Task: estimate the r²SCAN result for V3Cr2Mn (space group P4/mmm).
Answer: log moment slope with log volume 3.56 and hydrostatic bulk modulus 116 GPa

Task: estimate the r²SCAN result for NaIr4S8 (space group Cm).
Answer: mean Bader charge (Na) 0.87 e, mean Bader charge (Ir) 0.61 e and mean Bader charge (S) -0.41 e

Task: estimate the r²SCAN+U result for CaNi2(VO)2(PO4)4 (space group Pmc21).
Answer: effective density of valence states at 300 K 2.7e+20 per cm³, distance to the next valence band of its spin 0.00 eV and distance to the valence top of the other spin 0.16 eV

Q: What does r²SCAN give for Zr on Sc's site next to interstitial H in cubic Sc2O3 (space group Ia-3)?
A: The transition level above valence band (+2/0) is 2.64 eV and the transition level above valence band (0/-2) is 4.64 eV.